First-principles data

Pd3Pb2S2 (R-3m) was studied in G0W0 from r²SCAN, where its G0W0 electron lifetime at 2 eV equals 10.9 fs, its single-shot GW inelastic MFP of excited electrons at 2 eV equals 5.5 nm, its single-shot GW inelastic MFP of excited electrons at 5 eV equals 1.7 nm, its G0W0 quasiparticle lifetime of holes 2 eV below the Fermi level equals 6.8 fs and its hole λ_inel (2 eV, G₀W₀) equals 1.07 nm.

rhombohedral Ir-Cu compound Ir2Cu3 (No. 166) (start: r²SCAN) was studied in G0W0 from r²SCAN, where its G0W0 electron lifetime at 2 eV equals 6.0 fs, its single-shot GW inelastic MFP of excited electrons at 2 eV equals 5.5 nm, its G0W0 quasiparticle lifetime of holes 2 eV below the Fermi level equals 7.5 fs, its hole λ_inel (2 eV, G₀W₀) equals 1.6 nm and its single-shot GW inelastic MFP of excited electrons at 5 eV equals 2.1 nm.

hexagonal Ti-Ag compound TiAg2 (No. 191) was studied in G0W0 from r²SCAN, where its G0W0 electron lifetime at 2 eV equals 2.6 fs, its single-shot GW inelastic MFP of excited electrons at 2 eV equals 0.9 nm, its single-shot GW inelastic MFP of excited electrons at 5 eV equals 0.7 nm, its G0W0 quasiparticle lifetime of holes 2 eV below the Fermi level equals 3.3 fs and its hole λ_inel (2 eV, G₀W₀) equals 2.7 nm.

Within G0W0 from r²SCAN, rock-salt yttrium monotelluride is found to have a G0W0 electron lifetime at 2 eV of 2.9 fs, a single-shot GW inelastic MFP of excited electrons at 2 eV of 1.4 nm and a single-shot GW inelastic MFP of excited electrons at 5 eV of 0.7 nm.